compound, symmetry, theory, remark, formation energy referenced to the Fm-3m phases of LiBr and CsBr [meV/atom]
ordered Cs0.25Li0.75Br, "Pm-3m, cubic", r²SCAN, doubtful: it includes the strain energy of another functional's geometry, 314.9